Task: estimate the PBEsol result for monoclinic Cd₃ZnMn₃Sc₂ (Cm, monoclinic).
Answer: unit cell volume (Z = 2) 286.3 Å³ and volume per atom 15.91 Å³

Q: What does r2SCAN give for W3Pb (P4/nmm)?
A: The cell volume (Z = 20) is 1550 Å³.

Q: What does optPBE-vdW give for tetragonal ZnRbP (P4/nmm, tetragonal)?
A: The unit cell volume is 149.5 Å³ and the number of formula units Z is 2.

Q: What does PBE+D3 give for tetragonal ordered Zn₀.₅Hg₀.₅S (P-4m2, tetragonal)?
A: The unit cell volume (4 atoms) is 89.80 Å³ and the volume per atom is 22.45 Å³.